{"formula": "TlHCl", "sg": "I4/mmm", "xc": "LDA", "lowest optical phonon frequency at Γ (imaginary shown as negative) [cm^-1]": -66.31}
{"formula": "Sr3P4(100)/CaMg2N2(0001) interface, fit 2", "xc": "r²SCAN+rVV10", "W_sep [J m-2]": 0.837, "closest atomic contact across the interface [angstrom]": 1.84, "dipole-induced potential shift at the interface [eV]": 0.782}